DFT results

Formula  Space group  Method  Result
In2B2Al3Sb7  R3m  PET-OMat-S+D3(BJ) (machine-learned potential)  volume of the conventional unit cell (hexagonal axes) 1150 Å³; number of formula units Z 3
RbBiF6  R-3  DFT-r2SCAN  unit cell volume (hexagonal axes, Z = 3) 402.5 Å³; volume per atom 16.77 Å³
RuAuSb6  C2/m  r2SCAN+rVV10  conventional cell volume (Z = 4) 845.8 Å³
Co2Fe4TeSe5  P-6m2  DFT-r2SCAN  conventional cell volume 209.6 Å³; number of formula units Z 1; volume per atom 17.47 Å³
normal spinel Mg2TiO4  -  rigid-ion Morse (force field)  conventional cell volume 605.4 Å³; number of formula units Z 8
V6NO  R-3  DFT-PBEsol  cell volume (hexagonal axes, 24 atoms) 266.1 Å³
Al2InN3  I4/mmm  DFT-PBE  unit cell volume 122.4 Å³; number of atoms in the cell 12; volume per atom 10.20 Å³
Pt3AuAl8  Pm-3m  rev-vdW-DF2  volume of the unit cell (Z = 1) 212.4 Å³; volume per atom 17.70 Å³
Ga5AlP4Sb2  Pmm2  DFT (LDA)  unit cell volume 266.6 Å³; number of atoms in the cell 12
HfRuNiSi2  I-4m2  DFT-PBEsol  unit-cell volume 141.2 Å³; number of formula units Z 2
ordered CdS0.5Te0.5  P3m1  SevenNet-0 (machine-learned potential)  unit cell volume 124.5 Å³; number of atoms in the cell 4
Zr2AgZn6  P6/mmm  SG4  volume of the conventional unit cell 144.5 Å³; number of atoms in the cell 9
LaFeF6  Fm-3m  DFT-r2SCAN  cell volume V 621.6 Å³; number of atoms in the cell 32; volume per atom 19.43 Å³
CaSiN2  P2_12_12_1  DFT-r2SCAN  volume of the unit cell 190.9 Å³; number of atoms in the cell 16
Pt3Rh3Al2  Pmmm  MACE-MPA-0 (machine-learned potential)  cell volume V (8 atoms) 116.7 Å³
TaRu  Cmmm  DFT-HSE06  cell volume V 125.1 Å³; number of atoms in the cell 8; volume per atom 15.64 Å³
C12H14Cu3N16O6  P-1  r2SCAN+rVV10  volume of the conventional unit cell (Z = 1) 529.9 Å³; volume per atom 10.39 Å³
Cd3Zn5S6Te2  P3m1  Stillinger-Weber (force field)  volume of the conventional unit cell 380.9 Å³; number of formula units Z 1
V4AlSe8  F-43m  DFT-r2SCAN  volume of the conventional unit cell (Z = 4) 1063 Å³
BaCo2Si2  I4/mmm  DFT-PBEsol  volume of the unit cell (Z = 2) 179.4 Å³
Sc2InGaN4  P4/mmm  DFT-PBEsol  unit cell volume 89.90 Å³; number of formula units Z 1; volume per atom 11.24 Å³
ordered TaAs1.5P0.5  Cm  MACE-MPA-0+D3(BJ) (machine-learned potential)  cell volume V (12 atoms) 206.1 Å³
ScWC2  Pnma  DFT-r2SCAN  cell volume 187.2 Å³; number of atoms in the cell 16; volume per atom 11.70 Å³
Hf2MoIn  Fm-3m  DFT-r2SCAN  unit cell volume (Z = 4) 315.2 Å³
Fe11O16  P6_3mc  r2SCAN+U  volume of the unit cell 581.0 Å³; number of atoms in the cell 54
CsIF  I4/mmm  r2SCAN+SOC  conventional cell volume (Z = 4) 413.8 Å³; volume per atom 34.48 Å³
CsCl-type AgZn  -  CHGNet 0.3.0 (machine-learned potential)  conventional cell volume 32.29 Å³; number of atoms in the cell 2
Cs2ZnGe3Te8  P2_12_12_1  DFT-PBE  volume of the conventional unit cell (Z = 4) 2229 Å³; volume per atom 39.81 Å³
Mn5VCl12  C2/m  r2SCAN+U+rVV10  volume of the conventional unit cell (Z = 2) 814.3 Å³
LuScSi2O7  C2  MACE-MPA-0 (machine-learned potential)  unit cell volume (22 atoms) 269.8 Å³
AuCuIn2Te4  Fmm2  MS-PBEl  cell volume 1014 Å³; number of formula units Z 4
Mg2PbGeAs4  I-4  DFT-HSE06  unit-cell volume (Z = 2) 430.0 Å³